First-principles data

We ran WC on NbSiAs in P4/nmm and found that its average DOS within approximately ±0.2 eV of the Fermi level is 0.207 states/eV per atom.

We ran GGA-PBEsol on the (001) facet of B1 LaAs (12.4 Å thick film) (remark: doubtful) and found that its average DOS within approximately ±0.2 eV of the Fermi level is 0.054 states/eV per atom.

When C15 ZrV2 in Fd-3m is calculated with GGA-PBE, the average DOS within approximately ±0.2 eV of the Fermi level is 2.082 states/eV per atom.

We ran r²SCAN on the (10-10) surface of ReFe3 in P63/mmc (8.7 Å film) (remark: doubtful) and found that its average DOS within approximately ±0.2 eV of the Fermi level is 1.299 states/eV per atom.

When Ti2InC in P63/mmc (at 5 GPa) is calculated with GGA-PBEsol, the average DOS within approximately ±0.2 eV of the Fermi level is 0.300 states/eV per atom.

We ran optB88-vdW on Ta in Im3̄m and found that its average DOS within approximately ±0.2 eV of the Fermi level is 1.361 states/eV per atom, its mean Fermi speed is 5.972 10⁵ m/s, its Drude ħω_p (rms average over x, y and z) is 8.969 eV and its orientationally averaged ρλ figure of merit is 4.171 10⁻¹⁶ Ω m². Measurements on it find a plasma energy of 6.2 eV.

We ran r²SCAN on Al₂CuNi in P6̄m2 and found that its average DOS within approximately ±0.2 eV of the Fermi level is 0.368 states/eV per atom.

We ran GGA-PBE on ZrHf₂C₃ in P3̄m1 and found that its average DOS within approximately ±0.2 eV of the Fermi level is 0.143 states/eV per atom.

We ran GGA-PBEsol on B2 CuPd in Pm3̄m ((001) biaxial strain, ε = -1.2%) (remark: doubtful) and found that its average DOS within approximately ±0.2 eV of the Fermi level is 0.723 states/eV per atom.

When HfTaN2 in P-6m2 (on the lattice of HfMoN2) is calculated with r²SCAN, the average DOS within approximately ±0.2 eV of the Fermi level is 0.283 states/eV per atom, the mean Fermi speed is 5.250 10⁵ m/s, the Drude ħω_p (rms average over x, y and z) is 4.487 eV, the ab-plane unscreened plasma frequency is 3.853 eV, the Drude plasma energy ħω_p along the c axis is 5.541 eV and the orientationally averaged ρλ figure of merit is 13.61 10⁻¹⁶ Ω m².

We ran GGA-PBEsol on BaAgAs in P6̄m2 and found that its average DOS within approximately ±0.2 eV of the Fermi level is 0.116 states/eV per atom and its mean Fermi speed is 2.052 10⁵ m/s.

When beta-Sn in I41/amd is calculated with LDA, the average DOS within approximately ±0.2 eV of the Fermi level is 0.462 states/eV per atom, the mean Fermi speed is 13.06 10⁵ m/s, the Drude ħω_p (rms average over x, y and z) is 9.242 eV, the ab-plane unscreened plasma frequency is 9.543 eV, the Drude plasma energy ħω_p along the c axis is 8.607 eV and the orientationally averaged ρλ figure of merit is 8.213 10⁻¹⁶ Ω m².

When SnAg in P3m1 is calculated with r²SCAN (remark: doubtful), the average DOS within approximately ±0.2 eV of the Fermi level is 0.325 states/eV per atom.

When NiRuHfSi₂ in I4̄m2 is calculated with GGA-PBE, the average DOS within approximately ±0.2 eV of the Fermi level is 0.479 states/eV per atom.

When L12 Rh₃Nb is calculated with PW91, the average DOS within approximately ±0.2 eV of the Fermi level is 0.610 states/eV per atom and the mean Fermi speed is 5.042 10⁵ m/s.

When InBAsSb in R3m (at p = 1 GPa) is calculated with SCAN, the average DOS within approximately ±0.2 eV of the Fermi level is 0.321 states/eV per atom.